Crystal  Symmetry  System  Theory  Band gap by PBEsol+U+V [eV]
FeMoCl6  R3, #146  element: Mo  PBEsol+U+V (U and V by linear response)  1.74
Rb2CuNiF6  C2, #5  element: Cu  PBEsol+U+V (U and V by linear response)  4.17